We ran rev-vdW-DF2 on Th₂K₂As₃ (R3̄m, no. 166) and found that its net magnetic moment is 0.00 μB per formula unit.
When Sn₄Ni₄Cu₅Eu (I4/mcm, no. 140) is calculated with PBE+U (remark: another spin order may be lower), the magnetic moment is 7.4 μB/formula unit.
We ran r²SCAN on GaNbZr (P6₃/mmc, no. 194) and found that its total magnetic moment is 0.00 μB per formula unit.
When O'3-NiNaO₂ (C2/m, no. 12) is calculated with PBEsol, the total spin moment is 0.00 μB per formula unit.